Computed values

Compound; Space group; Theory; Remark; Excess enthalpy over a mechanical mixture of P-3m1 Ba2NiF6 and P-3m1 Sr2NiF6 [meV/atom]
trigonal BaSrNiF6; P3m1, No. 156; LDA+U; doubtful: the cell and its end members may not have kept one structure; 14.53